Computed values

r2SCAN predicts that BaF3I3Ra2 (Pmmn, #59) has a volume per atom of 30.7 Å^3/atom.

r2SCAN predicts that hexagonal CW has an electrical resistivity at 300 K of 12.8 μΩ cm. Measurements on it find a resistivity of 19.2 μΩ cm (printed as conductivity).

r2SCAN gives Co2GeNi (Cmcm, #63) a mass per unit volume of 9.13 g/cm^3, a cohesive energy of the solid of 4.55 eV/atom and a DOS(E_F) of 0.688 per eV per atom.

vdW-DF predicts that chalcopyrite As2MgSn has a C33 of 56.76 GPa, a C44 of 28.22 GPa, a Poisson's ratio (Hill) of 0.274, a longitudinal acoustic velocity (polycrystalline average) of 4.093 km/s, a S-wave velocity of the polycrystalline material of 2.283 km/s and a Debye temperature from elastic constants of 242.8 K.

PBE predicts that Li2NbTaO6 (R3) has a lattice constant a of 5.250 Å, a c-axis length of 14.45 Å, a mass per unit volume of 5.542 g/cm^3 and a mean nearest-neighbour (NN) spacing of 1.960 Å.

r2SCAN+rVV10 gives COYb (C2/m, #12) (remark: the magnetic order is undecided) a net spin moment of 0.33 μB per atom.

rSCAN gives AlGa2NP2 (Cm, #8) a harmonic average of the effective mass of holes over crystal directions of 0.483 m_0.

HSE06 gives Br2CeFr2I4 (Imm2, #44) a theoretical energy gap of 1.80 eV.

r2SCAN predicts that BeCd3Te4 (P-43m, #215) has an ion-clamped dielectric constant of 7.44, a lowest optical phonon frequency at Γ of 38 cm⁻¹, a highest phonon frequency at Γ with the non-analytical term correction of 395 cm⁻¹ and a Pekar factor 1/ε_∞ − 1/ε_0 of 0.0388.

r2SCAN predicts that AsBaCdSn (P4/nmm, #129) has a mass per unit volume of 6.12 g/cm^3, a formation energy with respect to competing phases of 104 meV/atom, a cohesive energy of the solid of 2.97 eV/atom and a DOS(E_F) of 0.28 per eV per atom.

PBEsol predicts that ThCr2Si2-type SrCo2Si2 (I4/mmm) has a mass per unit volume of 5.46 g/cm^3 and a DOS(E_F) of 0.38 per eV per atom.

LDA gives BInSb2 (P-4m2, #115) a lowest zone-center optical phonon frequency (negative if imaginary) of 43.82 cm⁻¹.

r2SCAN gives Ag2BiNaO4 (P2/c, #13) (temperature: 300) a κ_L along the highest-κ direction at 300 K (r2SCAN, BTE) of 1.40 W/m-K, a lowest principal lattice thermal conductivity at 300 K from the phonon Boltzmann equation with r2SCAN force constants of 0.88 W/m-K, a max/min LTC anisotropy at 300 K (DFT-r2SCAN + BTE) of 1.59, a r2SCAN-BTE orientationally averaged lattice thermal conductivity at 300 K in the isotopically pure limit of 1.06 W/m-K, a r2SCAN average phonon linewidth-to-frequency ratio at 300 K of 5.7 % and a wave-like tunneling fraction of the lattice thermal conductivity at 300 K calculated with r2SCAN of 25 %.

DD-RSH-CAM with spin-orbit coupling predicts that Lu4O5S (C2/c, #15) has a theoretical DD-RSH-CAM E_g(min. direct) − E_g(fundamental) of 0.00 eV.

r2SCAN gives NSc2Sn (P6_3/mmc, #194) a phonon-limited resistivity at 300 K along the most conductive direction (r2SCAN) of 13.07 μΩ cm.

r2SCAN+rVV10 gives Rh2SbTe2 (C2/m, #12) a cohesive energy of the solid of 4.34 eV/atom and a DOS(E_F) of 0.34 per eV per atom.

r2SCAN+D4 predicts that PSCl (Cc) has a volume per atom of 27.4 Å^3/atom.

HSE06 gives I6Nb2Se (Cc, #9) a theoretical smallest direct gap of 1.28 eV.

linear response in LDA predicts that γ-TiAl (P4/mmm) has a Stoner factor (maximum value) of 0.65.

PW91 predicts that K2Te (Fm-3m) has a conduction-band effective mass of 0.30 m_0.

HSE06 predicts that Ga2LiSbSe2 (I-4m2, #119) has a volume per atom of 25.3 Å^3/atom.

r2SCAN+rVV10 gives MgPS4Tl (I222, #23) a volume per atom of 25.6 Å^3/atom.

PBE predicts that Al2GaN4Sc (P4mm, #99) (remark: doubtful: it includes the strain energy of another functional's geometry) has a heat of formation of -1.22 eV/atom.

PW91 gives rock-salt CaS (Fm-3m) (at 2 GPa) a conduction-band effective mass of 0.41 m_0.

r2SCAN predicts that half-Heusler AlGeLi has a net spin moment of 0.00 μB per atom.

r2SCAN predicts that Ge2Th3 (P4/mbm, #127) has a mass per unit volume of 10.50 g/cm^3, a formation energy with respect to competing phases of -4 meV/atom, a cohesive energy of the solid of 5.87 eV/atom and a DOS(E_F) of 0.83 per eV per atom. When Ge2Th3 (P4/mbm) is measured, the density is 10.48 g/cm³ (tetragonal).

r2SCAN predicts that Ba4Bi3Ca2 (I4/mmm, #139) has a net spin moment of 0.03 μB per atom.

r2SCAN+rVV10 predicts that Cl3K (Pnma, #62) has a pressure derivative of the average refractive index (dn/dP) of 42.65 10⁻³ per GPa, a largest stress-optical coefficient of 67 per TPa, a maximum M_2 (longitudinal acoustic mode) of 69.68 10⁻¹⁵ s³/kg and a highest value of the Brillouin figure n⁷p²/(ρv) of 1566.2 10⁻⁹ m² s/kg.

PBE gives Sb2Ti (I4/mcm, #140) a net spin moment of 0.00 μB per atom.

MACE-MPA-0 (machine-learned potential) predicts that Cu2GaScO4 (P-3m1) has a lowest zone-center optical phonon frequency (negative if imaginary) of 51.16 cm⁻¹.

r2SCAN+rVV10 predicts that BeP2Se6Zn (R3, #146) (remark: or more) has a maximum eigenvalue of the hole effective-mass tensor of 50 m_0.

PET-OMAD-S+D3(BJ) (machine-learned potential) predicts that a 2D sheet of ordered SnS0.25Se1.75 (Pm, #6) (N = 2 layers) has a cleaving energy of 0.61 J m-2.